Zn2SiS4 (space group I-4)
functional: HSE
total spin moment per formula unit: 0.00 μB